Q: What does DFT (r2SCAN) give for ReKF8 (P4/nmm)?
A: The rms displacement along one axis at 298 K (K) is 0.181 Å, the rms displacement along one axis at 298 K (Re) is 0.125 Å and the rms displacement along one axis at 298 K (F) is 0.188 Å.

Q: What does DFT (r2SCAN) give for Cr23C6 (Fm-3m)?
A: The rms displacement along one axis at 298 K (Cr) is 0.060 Å and the rms displacement along one axis at 298 K (C) is 0.068 Å.

Q: What does r2SCAN+U give for Ti2FeBa4O10 (Cmce)?
A: The rms displacement along one axis at 298 K (Ba) is 0.087 Å, the rms displacement along one axis at 298 K (Fe) is 0.065 Å, the rms displacement along one axis at 298 K (Ti) is 0.067 Å and the rms displacement along one axis at 298 K (O) is 0.095 Å.

Q: What does DFT (r2SCAN) give for RhPSe (P213)?
A: The rms displacement along one axis at 298 K (Rh) is 0.052 Å, the rms displacement along one axis at 298 K (P) is 0.059 Å and the rms displacement along one axis at 298 K (Se) is 0.057 Å.

Q: What does DFT (r2SCAN) give for tin thiohypodiphosphate (P21/c)?
A: The rms displacement along one axis at 298 K (Sn) is 0.178 Å, the rms displacement along one axis at 298 K (P) is 0.122 Å and the rms displacement along one axis at 298 K (S) is 0.143 Å.

Q: What does DFT (r2SCAN) give for TaCu2AgS4 (P-42m)?
A: The rms displacement along one axis at 298 K (Ag) is 0.159 Å, the rms displacement along one axis at 298 K (Cu) is 0.127 Å, the rms displacement along one axis at 298 K (Ta) is 0.086 Å and the rms displacement along one axis at 298 K (S) is 0.109 Å.

Task: estimate the DFT (r2SCAN) result for SrSnS3 (Cmcm).
Answer: rms displacement along one axis at 298 K (Sr) 0.104 Å, rms displacement along one axis at 298 K (Sn) 0.088 Å and rms displacement along one axis at 298 K (S) 0.096 Å

Task: estimate the r2SCAN+U+rVV10 result for PdMnO4 (C2/m).
Answer: rms displacement along one axis at 298 K (Mn) 0.073 Å, rms displacement along one axis at 298 K (Pd) 0.070 Å and rms displacement along one axis at 298 K (O) 0.082 Å